Simulation summary

Calculations on elpasolite Rb$_{2}$KGaF$_{6}$ [Fm-3m, No. 225] with PBEsol yield a cell volume V (Z = 4) of 685.5 Å³ and a volume per atom of 17.14 Å³. With r2SCAN+U, we obtain for orthorhombic Fe1 O4 Sm1 Sr1 [Aem2, No. 39] a volume of the unit cell (Z = 4) of 369.6 Å³ and a volume per atom of 13.20 Å³. Calculations on orthorhombic Hf1 Pt1 Si1 [Pnma, No. 62] with PBEsol yield a cell volume V of 190.2 Å³ and a number of formula units Z of 4. With r2SCAN, we obtain for orthorhombic As1 Cs1 Li4 P1 Rb1 [Pmm2, No. 25] a unit cell volume (8 atoms) of 201.8 Å³. Calculations on tetragonal Bi1 Lu1 O8 P2 [I-4m2, No. 119] with r2SCAN+rVV10 yield a conventional cell volume of 291.6 Å³ and a number of atoms in the cell of 24. Calculations on Tl2SeS [Fmmm] with rev-vdW-DF2 yield a volume of the conventional unit cell of 882.2 Å³ and a number of atoms in the cell of 32. With PBEsol, we obtain for trigonal Au1 Sc1 Te2 [P-3m1, No. 164] a cell volume V of 99.24 Å³ and a number of atoms in the cell of 4. With SevenNet-l3i5 (machine-learned potential), we obtain for cubic In1 Pd1 [Pm-3m, No. 221] a unit-cell volume of 36.23 Å³ and a number of atoms in the cell of 2. Calculations on tetragonal ZrGeO$_{4}$ (zirconium germanate) [I-4m2, No. 119] with PBE yield a conventional cell volume (12 atoms) of 153.8 Å³. With PET-MAD-S 1.6 (machine-learned potential), we obtain for NaBa3N [P63/mmc] a unit cell volume (Z = 2) of 423.4 Å³ and a volume per atom of 42.34 Å³. With r2SCAN+U+rVV10, we obtain for tetragonal Cs3 I5 Mn1 [I4/mcm, No. 140] a cell volume V of 1666 Å³, a number of atoms in the cell of 36 and a volume per atom of 46.29 Å³. With HSE06, we obtain for Cs2K3AuO2Te [P-4m2] a unit cell volume (9 atoms) of 307.8 Å³. Calculations on monoclinic Cu2 Mo1 [C2/c, No. 15] with MACE-MPA-0 (machine-learned potential) yield a unit cell volume of 159.6 Å³ and a number of atoms in the cell of 12. With Vashishta (force field), we obtain for orthorhombic SiO$_{2}$ (silica) [C222$_{1}$, No. 20] a volume of the conventional unit cell of 344.9 Å³ and a number of formula units Z of 8. Calculations on Zr4Ni5Ag3Sn4 [P-43m] with PBEsol yield a conventional cell volume of 265.6 Å³ and a number of atoms in the cell of 16. Calculations on MnMgC2O6 [R-3] with HISS yield a unit cell volume (hexagonal axes, Z = 3) of 291.7 Å³ and a volume per atom of 9.723 Å³. Calculations on Li13Cr5O18 [Fdd2] with r2SCAN+U+rVV10 yield a volume of the conventional unit cell (Z = 8) of 2347 Å³. With PBEsol, we obtain for RuNiCu4 [P4/mmm] a conventional cell volume (6 atoms) of 69.27 Å³. With PET-OMAD-S (machine-learned potential), we obtain for orthorhombic Ge6 Mo5 Si6 W1 [Amm2, No. 38] a unit cell volume of 505.8 Å³, a number of formula units Z of 2 and a volume per atom of 14.05 Å³. With PBEsol, we obtain for YScN2 [R-3m] a volume of the conventional unit cell (hexagonal axes) of 152.4 Å³, a number of formula units Z of 3 and a volume per atom of 12.70 Å³. With SevenNet-0 (machine-learned potential), we obtain for tetragonal Ge1 Pb4 Se5 [I4, No. 79] a volume of the conventional unit cell (20 atoms) of 583.1 Å³ and a volume per atom of 29.16 Å³. Calculations on Cd2NF [I41/amd] with r2SCAN yield a unit cell volume (Z = 4) of 235.6 Å³. With r2SCAN-L, we obtain for HfZr5C3N3 [P3m1] a cell volume of 150.3 Å³, a number of formula units Z of 1 and a volume per atom of 12.53 Å³. With rVV10, we obtain for tetragonal Ca1 Co1 Fe1 Si2 [I-4m2, No. 119] a conventional cell volume (10 atoms) of 153.3 Å³. Calculations on low clinoenstatite magnesium metasilicate with SevenNet-l3i5 (machine-learned potential) yield a unit-cell volume (Z = 8) of 431.6 Å³. With r2SCAN+rVV10, we obtain for hexagonal SnSe (tin selenide) [P6$_{3}$mc, No. 186] a conventional cell volume (Z = 4) of 230.0 Å³. With PBEsol, we obtain for rhombohedral C2 Nb1 Ta1 V1 [R3m, No. 160] a cell volume (hexagonal axes) of 175.8 Å³ and a number of atoms in the cell of 15. With r2SCAN+rVV10, we obtain for monoclinic C$_{9}$H$_{18}$N$_{2}$O$_{3}$S [P2$_{1}$, No. 4] a unit cell volume (Z = 2) of 520.7 Å³. With PBE, we obtain for eta-AuSn4 [Ccce] a unit cell volume of 523.4 Å³ and a number of formula units Z of 4. Calculations on tetragonal Ni2 Sc1 V1 [P4/mmm, No. 123] with SevenNet-l3i5 (machine-learned potential) yield a unit cell volume (Z = 1) of 56.48 Å³. With r2SCAN, we obtain for orthorhombic Nd3 O7 Sb1 [Cmcm, No. 63] a cell volume V (Z = 4) of 632.7 Å³ and a volume per atom of 14.38 Å³. With r2SCAN, we obtain for monoclinic Al1 As6 Ga1 In4 [Cm, No. 8] a volume of the unit cell (24 atoms) of 634.6 Å³.